F7Fr3Np (Cm, monoclinic) by r²SCAN+U => site moments (Np) 2.60 μB
Cr4PuS8 (R-3m, rhombohedral) by r²SCAN => site moments (Pu) 4.37 μB